First-principles data

* HfGeMoN<sub>4</sub> [#20]: a learned potential, harmonic, on a structure that the potential relaxed and DFT didn't ratio of the lowest phonon gap's upper edge to its lower (1 if there is no gap) by a learned potential 1.07, zero-point energy by a learned potential 75.9 meV per atom, vibrational entropy at 298 K by a learned potential 116.9 J/(mol K)
* AuScGeO5 [Pmma]: PET-MAD, harmonic, on a structure that the potential relaxed and DFT didn't ratio of the lowest phonon gap's upper edge to its lower (1 if there is no gap) by a learned potential 1.02, zero-point energy by a learned potential 69.7 meV per atom, vibrational entropy at 298 K by a learned potential 157.6 J/(mol K)